- rhombohedral DyHIBr (R3m): r2SCAN+rVV10 (remark: 4f levels left out) E_above_hull 7 meV per atom, density 6.38 g/cm3, ΔHf (incl. SOC) -1.566 eV/atom
- monoclinic C12H13NOS (P2_1): r2SCAN+rVV10 E_above_hull 144 meV per atom, cohesive energy (E_coh) 4.90 eV/atom, density 1.39 g/cm3
- GeO2 (Ama2): r2SCAN meta-GGA E_above_hull 80 meV per atom, cohesive energy (E_coh) 4.92 eV/atom, density 3.56 g/cm3; vs experimental value: GeO2 (amorphous): density = 3.629 g/cm³; GeO2 (phase not stated): cohesive energy = 5.01 eV per atom (heats of formation)
- rhombohedral FrReF6 (R-3m): r2SCAN meta-GGA E_above_hull 0.0 meV per atom, density 5.50 g/cm3, ΔHf (incl. SOC) -2.629 eV/atom